DFT results

Crystal	Space group	Theory	Result
AlB7P8	P3m1	PET-OMat-S (machine-learned potential)	unit cell volume 205.3 Å³; number of formula units Z 1; volume per atom 12.83 Å³
BaAuO2	C2/m	r2SCAN	unit cell volume 288.8 Å³; number of atoms in the cell 16; volume per atom 18.05 Å³